[DFT-r2SCAN] Ba(IO3)2 in C2/c: highest polar longitudinal frequency = 822 cm-1
[r2SCAN + SOC] MgBeSe2 in Cm, electrons: Seebeck coefficient at 900 K (doping 1e+18 per cm³) = -637 μV/K, Seebeck coefficient at 900 K (doping 1e+19 per cm³) = -439 μV/K, Seebeck coefficient at 900 K (doping 1e+20 per cm³) = -246 μV/K, Seebeck coefficient at 900 K (doping 1e+21 per cm³) = -88 μV/K
[DFT-PBEsol] CdSnSe2 in P4/mmm: density of states within about 0.2 eV of the Fermi level = 0.193 states/eV per atom, mean Fermi velocity = 7.410 10⁵ m/s
[DFT-r2SCAN] ScPtSn in P-62m: permittivity at 633 nm (ε1) = 12, permittivity at 633 nm (ε2) = 20
[DFT-r2SCAN] Nb2MoFe in P4/mmm: reflectance (450 nm) = 59 %, reflectance (550 nm) = 59 %, reflectance (633 nm) = 58 %, reflectance (650 nm) = 57 %
[DFT-r2SCAN] La2IrPd3Ge4 in P-4m2: colour CIELAB (L*) = 75, colour CIELAB (a*) = 3, colour CIELAB (b*) = 5, colour CIELAB (C*) = 6
[DFT-r2SCAN] Zr2Rh3Zn in P-3m1 (remark: elastically unstable): elastic constant (C11) = 232 GPa, elastic constant (C12) = 180 GPa, elastic constant (C13) = 137 GPa, elastic constant (C33) = 270 GPa, elastic constant (C44) = 1.2 GPa, elastic constant (C14) = 44.9 GPa
[DFT-r2SCAN] HoAuSn in F-43m, neutral vacant Ho site, Ho-rich: unrelaxed formation energy = 3.96 eV